Simulation summary

Q: What does r²SCAN give for F$_2$KMg$_2$NaO$_{10}$Si$_4$ in C2/m, #12?
A: The shear modulus G is 28.6 GPa, the Young modulus is 75.9 GPa, the Poisson's coefficient ν is 0.33, the mass per unit volume is 2.90 g cm⁻³, the bulk modulus under hydrostatic loading is 56.1 GPa and the universal anisotropy index A^U is 20.

Q: What does r²SCAN give for CoNiRh$_2$ in I-4m2, #119?
A: The shear modulus G is 93.2 GPa, the Young modulus is 246 GPa, the Poisson's coefficient ν is 0.32, the mass per unit volume is 10.6 g cm⁻³, the bulk modulus under hydrostatic loading is 227 GPa and the universal anisotropy index A^U is 1.1.

Task: estimate the r²SCAN result for Cu$_4$O$_{17}$P$_4$SrTi in P42$_1$2, #90.
Answer: shear modulus G 40.1 GPa, Young modulus 104 GPa, Poisson's coefficient ν 0.29, mass per unit volume 4.10 g cm⁻³, bulk modulus under hydrostatic loading 83.4 GPa and universal anisotropy index A^U 1.1

Q: What does r²SCAN give for TiGeSi in C2/c?
A: The shear modulus G is 105 GPa and the Young modulus is 251 GPa.

Q: What does r²SCAN+rVV10 give for BiInS$_2$ in P2$_1$/m, #11?
A: The shear modulus G is 16 GPa and the Young modulus is 43 GPa.

Task: estimate the r²SCAN result for Na2BaSi2O6 in P21.
Answer: shear modulus G 30.5 GPa, Young modulus 78.7 GPa, Poisson's coefficient ν 0.29, mass per unit volume 3.60 g cm⁻³, bulk modulus under hydrostatic loading 61.1 GPa and universal anisotropy index A^U 0.68

Task: estimate the r²SCAN result for CN$_2$Ta$_6$ in P-31m, #162.
Answer: shear modulus G 140 GPa and Young modulus 363 GPa

Q: What does r²SCAN give for LaSi$_3$V in P6$_3$/mmc, #194?
A: The shear modulus G is 81.2 GPa, the Young modulus is 191 GPa, the Poisson's coefficient ν is 0.17, the mass per unit volume is 4.97 g cm⁻³, the bulk modulus under hydrostatic loading is 94.5 GPa and the universal anisotropy index A^U is 0.15.

Q: What does r²SCAN give for AgSr$_2$Zn$_2$ in C2/m, #12?
A: The shear modulus G is 13.6 GPa, the Young modulus is 35.6 GPa, the Poisson's coefficient ν is 0.31, the mass per unit volume is 4.90 g cm⁻³, the bulk modulus under hydrostatic loading is 29.6 GPa and the universal anisotropy index A^U is 0.33.

Task: estimate the r²SCAN result for CoMnTaTi in P4mm, #99.
Answer: shear modulus G 93.3 GPa, Young modulus 243 GPa, Poisson's coefficient ν 0.30, mass per unit volume 10.4 g cm⁻³, bulk modulus under hydrostatic loading 204 GPa and universal anisotropy index A^U 0.17

Task: estimate the r²SCAN result for TaCu5 in P4/mmm.
Answer: shear modulus G 48.1 GPa, Young modulus 132 GPa, Poisson's coefficient ν 0.37, mass per unit volume 10.9 g cm⁻³, bulk modulus under hydrostatic loading 169 GPa and universal anisotropy index A^U 5.1

Task: estimate the r²SCAN result for Al$_2$CaN$_6$Si$_2$Sr in P1, #1.
Answer: shear modulus G 99.7 GPa, Young modulus 251 GPa, Poisson's coefficient ν 0.26, mass per unit volume 3.71 g cm⁻³, bulk modulus under hydrostatic loading 175 GPa and universal anisotropy index A^U 0.36

Task: estimate the r²SCAN result for CoPtW in Imm2, #44.
Answer: shear modulus G 125 GPa, Young modulus 325 GPa, Poisson's coefficient ν 0.30, mass per unit volume 17.5 g cm⁻³, bulk modulus under hydrostatic loading 275 GPa and universal anisotropy index A^U 0.99

Q: What does r²SCAN give for Ga$_3$NbZr$_4$ in I4/mcm, #140?
A: The shear modulus G is 55.7 GPa, the Young modulus is 145 GPa, the Poisson's coefficient ν is 0.30, the mass per unit volume is 7.17 g cm⁻³, the bulk modulus under hydrostatic loading is 122 GPa and the universal anisotropy index A^U is 0.64.

Task: estimate the r²SCAN result for calcium cyanamide in Pnma, #62.
Answer: shear modulus G 27.0 GPa, Young modulus 71.3 GPa, Poisson's coefficient ν 0.32, mass per unit volume 2.37 g cm⁻³, bulk modulus under hydrostatic loading 65.0 GPa and universal anisotropy index A^U 0.31
In experiments on CaCN2 (R-3m), the density is 2.29 g/cm³ (given as specific gravity).

Q: What does r²SCAN give for Sr2NdCu2GaO7 in Ima2?
A: The shear modulus G is 62.3 GPa, the Young modulus is 160 GPa, the Poisson's coefficient ν is 0.29, the mass per unit volume is 6.04 g cm⁻³, the bulk modulus under hydrostatic loading is 125 GPa and the universal anisotropy index A^U is 0.12.

Q: What does r²SCAN give for Ni$_2$S$_2$Tl in I4/mmm, #139?
A: The shear modulus G is 19 GPa and the Young modulus is 50 GPa.

Task: estimate the r²SCAN+U result for CaCrLaMoO$_6$ in Pc, #7.
Answer: shear modulus G 84.5 GPa, Young modulus 220 GPa, Poisson's coefficient ν 0.30, mass per unit volume 5.87 g cm⁻³, bulk modulus under hydrostatic loading 186 GPa and universal anisotropy index A^U 0.34

Task: estimate the r²SCAN result for AlGdNi in P-62m, #189.
Answer: shear modulus G 38.5 GPa, Young modulus 102 GPa, Poisson's coefficient ν 0.32, mass per unit volume 7.35 g cm⁻³, bulk modulus under hydrostatic loading 93.5 GPa and universal anisotropy index A^U 0.65

Task: estimate the r²SCAN+rVV10 result for cesium magnesium chloride in P6$_3$/mmc, #194.
Answer: shear modulus G 10.1 GPa, Young modulus 25.9 GPa, Poisson's coefficient ν 0.29, mass per unit volume 3.19 g cm⁻³, bulk modulus under hydrostatic loading 20.0 GPa and universal anisotropy index A^U 2.3
Measurements on it find a density of 3.07 g/cm³ (hexagonal, CsNiCl3 type, single crystal, directly measured density).

Q: What does r²SCAN give for AlRu$_6$Si$_5$ in Immm, #71?
A: The shear modulus G is 118 GPa, the Young modulus is 309 GPa, the Poisson's coefficient ν is 0.31, the mass per unit volume is 8.61 g cm⁻³, the bulk modulus under hydrostatic loading is 272 GPa and the universal anisotropy index A^U is 0.82.

Task: estimate the r²SCAN result for Co$_3$Si in Fm-3m, #225.
Answer: shear modulus G 103 GPa and Young modulus 267 GPa

Task: estimate the r²SCAN+rVV10 result for Ba$_2$GaGeN in P2$_1$/m, #11.
Answer: shear modulus G 26 GPa and Young modulus 65 GPa

Task: estimate the r²SCAN+rVV10 result for BaO$_4$Sn$_3$ in P-62c, #190.
Answer: shear modulus G 25 GPa and Young modulus 64 GPa